First-principles data

## copper tin fluoride (CuSnF6) (C2/c, monoclinic)
r²SCAN results
net magnetic moment μ: 0.12 μ_B/atom

## ordered Ga1.5Al0.5O3 (P-1, triclinic)
r²SCAN results
net magnetic moment μ: 0.00 μ_B/atom

## aluminum titanium oxide (Al2Ti3O9) (C2/c, monoclinic)
r²SCAN results
net magnetic moment μ: 0.00 μ_B/atom

## Ag3SbO4 (P2/c)
r²SCAN results
net magnetic moment μ: 0.00 μ_B/atom

## manganese vanadium oxide (MnV4O12) (P1, triclinic)
r2SCAN+U results
net magnetic moment μ: 0.00 μ_B/atom

## RuNO2F6 (Cmmm, orthorhombic), at 1.5 GPa
HSE06+D3(BJ) results
net magnetic moment μ: 0.30 μ_B/atom

## barium manganese oxide (BaMnO2) (Pnma, orthorhombic)
r2SCAN+U results
net magnetic moment μ: 0.00 μ_B/atom

## palladium chromium titanium oxide (PdCrTiO6) (P4_2nm, tetragonal)
r2SCAN+U results
net magnetic moment μ: 0.22 μ_B/atom

## cesium potassium plutonium fluoride (Cs3K2PuF9) (P-3m1, trigonal)
r2SCAN+U results
net magnetic moment μ: 0.27 μ_B/atom

## TaVPt6 (Cmmm), +2.4% biaxial strain in the (001) plane, other dimensions held
r²SCAN results
net magnetic moment μ: 0.17 μ_B/atom

## brannerite-type MnV2O6 (C2/m)
PBEsol+U results
net magnetic moment μ: 0.56 μ_B/atom

## lanthanum chromium americium oxide (LaCr2AmO6) (Pmc2_1, orthorhombic)
r2SCAN+U results
net magnetic moment μ: 0.60 μ_B/atom